We ran PET-OMat-S (machine-learned potential) on Ge$_{3}$Si$_{2}$C (Cm, no. 8) (biaxially strained by -1% in the (001) plane) and found that its total energy per atom referenced to zero strain is 2.271 meV atom⁻¹ and its mean biaxial stress (tension positive) is -1.979 GPa.

We ran HSE06 on In$_{7}$P$_{2}$As$_{3}$Sb$_{2}$ (R3m, no. 160) (ε = -2.25% along [1$\bar{1}$00], all other strain components zero) and found that its total energy per atom referenced to zero strain is 4.923 meV atom⁻¹ and its uniaxial stress σ (positive in tension) is -2.373 GPa.

We ran PET-MAD-S 1.6 (machine-learned potential) on Cu2O (Imma) (+0.5% biaxial strain in the (010) plane) (remark: doubtful: it relaxed to a cell whose proportions differ from the given one's by over 8%) and found that its total energy per atom referenced to zero strain is -0.029 meV atom⁻¹ and its mean biaxial stress (tension positive) is -0.038 GPa.